{"formula": "Zr2TiAlH", "sg": "P4/mmm", "xc": "isotropic Eliashberg theory in PBEsol", "superconducting critical temperature Tc from the isotropic Eliashberg equations [K]": 3.1}